First-principles data

ZrFe$_4$Al$_8$ in I4/mmm
functional: r2SCAN
energy lowering from the most stable collinear to a spiral spin structure: 0.0 meV per magnetic atom
share of the cost of twisting the spins removed by exchange frustration: 5 %
angular deviation δθ from collinearity for the nearest twisted spin pair in the magnetic spiral: 0.00 °
magnitude of the spin-spiral wave vector q: 0 ° per nm